formula; space group; system; theory; remark; result; experimental value
Ta2TiCN2; P-6m2; -; DFT (PBEsol); -; "bulk resistivity × MFP, basal plane 7.481 10⁻¹⁶ Ω m²; ρ_0λ along c 13.80 10⁻¹⁶ Ω m²; Poisson's ratio from the Hill-averaged bulk and shear moduli 0.254; v_L (polycrystal) 6.843 km/s; polycrystalline shear wave velocity 3.931 km/s; Debye temperature Θ_D from the average sound velocity 593.5 K"; -
NaSn4; I4/m, tetragonal; -; r2SCAN meta-GGA; -; total magnetic moment per atom 0.00 Bohr magnetons per atom; -
Sn3Mo4Te8Cl6; P312; -; an independent-particle absorption spectrum (r²SCAN+rVV10, shifted to HSE06's gap); -; "birefringence Δn at 589 nm 1.536; real part of the complex refractive index at 589 nm 3.95; theoretical absorption onset offset E_onset − E_g 0.20 eV"; -
As2Ni4Sc; P4_2/mnm, tetragonal; double counting: fixed, kelvin: 600; PBEsol+DMFT at 600 K with a fixed double counting; -; magnetic-ion contribution to the states at the poorer edge of the DMFT gap (0 if there is no gap or a wide band sets it) 0.0 %; -
Cs2CuF6; I4/mmm, tetragonal; -; r2SCAN meta-GGA; the magnetic order is undecided; "largest local moment 0.52 μB; magnetisation μ_0M 0.07 T; lowest energy among non-FM spin configurations, referenced to FM 0.0 meV per magnetic atom"; -
MgNaO4P; Pna2_1, orthorhombic; -; r²SCAN+rVV10; -; ΔH_f -2.70 eV/atom; -
La2MnO6Tc; P2_1/c, monoclinic; -; r²SCAN+U; -; V/N 13.0 Å3/atom; -
CrMgO6Ti2; P1, triclinic; -; r²SCAN+U; -; ΔH_f -2.99 eV/atom; -
B2BaHfO6; R-3, rhombohedral; -; r²SCANh; -; total magnetic moment per atom 0.00 Bohr magnetons per atom; -
ordered MnSi0.5Ge0.5(100); P2_1, monoclinic; 13.8-Å-thick slab; DFT (PBE); -; total magnetic moment per atom 0.73 Bohr magnetons per atom; -
Al4CN4Nb; P3m1, trigonal; -; r2SCAN meta-GGA; -; V/N 10.7 Å3/atom; -
tetragonal C2La; -; -1% (001) biaxial strain; DFT (PBEsol); -; theoretical E_gap 0.00 eV; unstrained C2La (tI6 (CaC2 type), I4/mmm): band gap 0 eV (a metal, no gap)
bcc Rb; -; -; DFT (PBEsol); -; "electronic density of states near the Fermi level (within about 0.4 eV) 0.899 states/eV per atom; modulus of rigidity (Hill average) 0.82 GPa; Hill Young's modulus E_H 2.24 GPa; stiffness matrix element C11 3.24 GPa; stiffness matrix element C12 2.82 GPa; stiffness matrix element C44 1.83 GPa"; shear modulus 0.912 GPa (bcc (A2)), Young's modulus 2.35 GPa (bcc, 298 K), C11 2.96 GPa (bcc), C12 2.5 GPa (cubic, single crystal, 170 K), C44 1.71 GPa (cubic, single crystal, 170 K)
zinc-blende GaAs; F-43m; -3% biaxial strain in the (001) plane; r²SCAN+D3(BJ); -; "strain-induced change in total energy 17.33 meV per atom; average in-plane stress (tensile positive) -4.251 GPa"; -
Ca2NTl; R-3m, rhombohedral; -; r2SCAN meta-GGA; -; line resistivity at 8 nm linewidth and 300 K (square cross-section, r2SCAN) 117.0 μΩ-cm; -
Cu3Au-type Cu3Pt; -; -; DFT (PBEsol); -; bulk modulus K 197 GPa; -